Simulation summary

crystal  symmetry  theory  result
AlSc3N4  R-3m  DFT-PBEsol  unit cell volume (hexagonal axes) 251.4 Å³; number of atoms in the cell 24; volume per atom 10.48 Å³
cubic HfO2  Fm-3m  DFT-PBE  unit cell volume (Z = 4) 128.6 Å³; volume per atom 10.72 Å³
CdMgTe2  Pmn2_1  PET-OMat-S+D3(BJ) (machine-learned potential)  unit cell volume 270.9 Å³; number of formula units Z 2; volume per atom 33.86 Å³
NiSrP  P-6m2  AM05  unit cell volume (Z = 1) 58.23 Å³
GeI2  R-3m  r2SCAN+rVV10  unit cell volume (hexagonal axes) 321.6 Å³; number of formula units Z 3
CeHf2GeO8  I-42m  DFT-HSE06  unit cell volume 277.4 Å³; number of formula units Z 2
W4Mo  Fmmm  DFT-PBE  unit cell volume 321.9 Å³; number of formula units Z 4
Al7Ge2Si7  P3m1  DFT-r2SCAN  unit cell volume (Z = 1) 357.0 Å³